DFT results

compound; symmetry; theory; bulk modulus [GPa]
CrF6GaIn; C2, monoclinic; r²SCAN+U; 33